Calculated properties

DFT-LDA predicts that HfSi₂ in Immm, no. 71 has a conventional cell volume of 92.66 Å³ and a number of atoms in the cell of 6. SG4 predicts that TlCsI₂ in R3m, no. 160 has a unit cell volume (hexagonal axes) of 580.8 Å³ and a number of atoms in the cell of 12. GGA-PBEsol gives Pd2GaPb3 in Fmm2 a cell volume of 510.7 Å³ and a number of atoms in the cell of 24. r²SCAN predicts that Sc₂OSe₂ in Pnma, no. 62 has a conventional cell volume of 374.0 Å³ and a number of formula units Z of 4. GGA-PBEsol predicts that ZnMn in Pm3̄m, no. 221 has a volume of the unit cell of 25.45 Å³, a number of atoms in the cell of 2 and a volume per atom of 12.72 Å³. r²SCAN predicts that LaBi7Ti6O24 in P1 has a unit cell volume of 490.6 Å³ and a number of formula units Z of 1. GGA-PBEsol predicts that MoV₃Si₂Ge₂ in Pmm2, no. 25 has a unit cell volume of 110.7 Å³ and a number of atoms in the cell of 8. r²SCAN+D4 predicts that permingeatite (Cu₃SbSe₄) has a cell volume V (16 atoms) of 357.4 Å³ and a volume per atom of 22.34 Å³. HSE predicts that Li3N in P6/mmm has a unit-cell volume of 42.96 Å³ and a number of atoms in the cell of 4. LAK gives Mg₂SSe in P3m1, no. 156 a cell volume of 98.17 Å³ and a number of formula units Z of 1. DFT-LDA predicts that SrAg2GeS4 in I222 has a volume of the unit cell (16 atoms) of 334.9 Å³ and a volume per atom of 20.93 Å³. r²SCAN predicts that Ag₅MgCa in I4̄m2, no. 119 has a cell volume (Z = 2) of 276.8 Å³.